First-principles data

We ran r²SCAN on cubic Al₁₆Pd₇Zr₆ [No. 225] and found that its volume of the conventional unit cell (116 atoms) is 1890 Å³ and its volume per atom is 16.29 Å³.

When cubic Ga₄N₃P [No. 215] is calculated with PET-OMAD-S (machine-learned potential), the unit cell volume (8 atoms) is 106.7 Å³.

When rock-salt NTi [No. 225] is calculated with PET-OMAD-S (machine-learned potential), the unit-cell volume (Z = 4) is 74.24 Å³ and the volume per atom is 9.281 Å³.

We ran r²SCAN on tetragonal Al₅Pt₃Si [No. 129] and found that its unit cell volume is 304.0 Å³ and its number of formula units Z is 2.